First-principles data

Formula; Symmetry; Theory; Result
RbTlHg2Cl6; C2/c, #15; r2SCAN+rVV10; volume of the unit cell (Z = 4) 1174 Å³
Sn2Ge3Si7; Cm; SevenNet-l3i5 (machine-learned potential); volume of the unit cell (24 atoms) 562.2 Å³
InGeTe3; P-31m; rev-vdW-DF2; "volume of the unit cell 319.1 Å³; number of atoms in the cell 10"
Ag2GeTe3; Cmc2_1, #36; PET-OMat-S (machine-learned potential); "volume of the unit cell 775.0 Å³; number of atoms in the cell 24; volume per atom 32.29 Å³"
Ga6AlP3As4; R3m; DFT-PBEsol; "volume of the unit cell (hexagonal axes) 905.7 Å³; number of atoms in the cell 42; volume per atom 21.57 Å³"
ScNiB2; Pnma, #62; DFT (r2SCAN); volume of the unit cell (Z = 4) 164.3 Å³
Nb3NiSi2; P2_1/m, #11; DFT (r2SCAN); "volume of the unit cell 360.0 Å³; number of formula units Z 4"
wurtzite MgTe; P63mc; PET-MAD-S 1.6+D3(BJ) (machine-learned potential); "volume of the unit cell 132.7 Å³; number of formula units Z 2; volume per atom 33.17 Å³"
Hf2MoCu; P4/mmm, #123; DFT (r2SCAN); "volume of the unit cell (Z = 1) 70.12 Å³; volume per atom 17.53 Å³"
KCNS; Pbcm; DFT-PBEsol; volume of the unit cell (16 atoms) 328.0 Å³
MgYCoCu3; R3m, #160; r2SCAN-L; "volume of the unit cell (hexagonal axes) 270.3 Å³; number of formula units Z 3"
ScTlGeBr6; P312, #149; DFT (r2SCAN); "volume of the unit cell 311.2 Å³; number of formula units Z 1; volume per atom 34.58 Å³"
La4GeN3; P2_1/m, #11; DFT (r2SCAN); "volume of the unit cell 667.8 Å³; number of atoms in the cell 32; volume per atom 20.87 Å³"
InSCl; R3m, #160; r2SCAN+D3(BJ); "volume of the unit cell (hexagonal axes) 247.8 Å³; number of formula units Z 3"
MgAl3O; Pm-3m, #221; TM; "volume of the unit cell 77.53 Å³; number of atoms in the cell 5; volume per atom 15.51 Å³"
BaMg3Rh; Pm-3m, #221; DFT (r2SCAN); "volume of the unit cell 134.9 Å³; number of formula units Z 1"
L12 AgPt3; -; DFT-PBEsol; "volume of the unit cell 61.07 Å³; number of formula units Z 1"
Ta2CoRh3; P-1, #2; DFT (r2SCAN); "volume of the unit cell 86.80 Å³; number of atoms in the cell 6; volume per atom 14.47 Å³"
TlNaPb2I6; P4/mmm, #123; DFT-PBEsol; "volume of the unit cell (Z = 1) 477.9 Å³; volume per atom 47.79 Å³"
SrVSeO6; P-31c, #163; DFT (r2SCAN); "volume of the unit cell (Z = 2) 230.6 Å³; volume per atom 12.81 Å³"
PdCu4Sb; F-43m, #216; DFT-PBEsol; volume of the unit cell (Z = 4) 325.7 Å³
AgFeCl6; P-1, #2; r2SCAN+rVV10; volume of the unit cell (Z = 2) 377.8 Å³
rutile HfO2; P42/mnm; PBE+U; "volume of the unit cell (Z = 2) 76.06 Å³; volume per atom 12.68 Å³"
L11 NiCu; -; MEAM (force field); "volume of the unit cell (hexagonal axes) 68.07 Å³; number of atoms in the cell 6"